Simulation summary

| Formula | Space group | Theory | Result |
|---|---|---|---|
| Ni5 Pt1 | No. 12 | EAM (force field) | cell volume V 134.4 Å³; number of atoms in the cell 12 |
| Nb2 Pd3 Rh3 | No. 47 | DFT-r2SCAN | cell volume V (Z = 1) 118.8 Å³ |